Calculated properties

formula, symmetry, method, "⟨U_p⟩ (ACBN0, most electronegative anion) [eV]"
delafossite AlCuO2, R-3m, PBEsol with ACBN0's U's, 6.7